Simulation summary

Calculations on cubic Ti₃VN₄ [Pm3̄m] with r²SCAN yield a mean Bader charge (Ti) of 1.87 e, a mean Bader charge (V) of 1.59 e and a mean Bader charge (N) of -1.80 e.